First-principles data

Rh3P2 in P-4m2, no. 115 was studied in PBEsol+DMFT, where its electronic heat capacity coefficient γ equals 5.680 mJ/(mol K²).

Within PBEsol+DMFT, Ni2YGeSb in Fmm2, no. 42 is found to have an electronic heat capacity coefficient γ of 5.760 mJ/(mol K²).

Within PBEsol+DMFT, Mn3CoFe4B4 in Amm2, no. 38 is found to have an electronic heat capacity coefficient γ of 147.6 mJ/(mol K²).

Within PBEsol+DMFT, the (100) SnInCu2Pd2 surface in I4mm, no. 107 (3.8 Å slab) is found to have an electronic heat capacity coefficient γ of 8.064 mJ/(mol K²).

Co4LaCaAs4 in P4/mmm, no. 123 was studied in PBEsol+DMFT, where its electronic heat capacity coefficient γ equals 66.59 mJ/(mol K²).

Within PBEsol+DMFT, In3Fe2 in P-3m1, no. 164 (+2% biaxial strain in (0001), no Poisson relaxation) is found to have an electronic heat capacity coefficient γ of 152.20 mJ/(mol K²).

Within PBEsol+DMFT, a (100)-oriented film of CoZrBC (film thickness ~10 Å, plane indexed on the ordered lattice, Pt replacing the outermost Co atoms) is found to have an electronic heat capacity coefficient γ of 4.084 mJ/(mol K²).

the (110) Ni2TaMg surface in P4/mmm, no. 123 (4.3 Å slab) was studied in PBEsol+DMFT, where its electronic heat capacity coefficient γ equals 7.412 mJ/(mol K²).

Fe4NbTa in P-3m1, no. 164 was studied in PBEsol+DMFT, where its electronic heat capacity coefficient γ equals 36.582 mJ/(mol K²).

the (100) Co2ZrAs2 surface in P4/nmm, no. 129 (7.9 Å slab) was studied in PBEsol+DMFT, where its electronic heat capacity coefficient γ equals 16.145 mJ/(mol K²).

Cu3Co2Pt in P-6m2, no. 187 was studied in PBEsol+DMFT, where its electronic heat capacity coefficient γ equals 116.70 mJ/(mol K²).

infinite-layer SrCuO2 in P4/mmm (+1.5% uniaxial strain along [100]) was studied in PBEsol+DMFT, where its electronic heat capacity coefficient γ equals 2.684 mJ/(mol K²).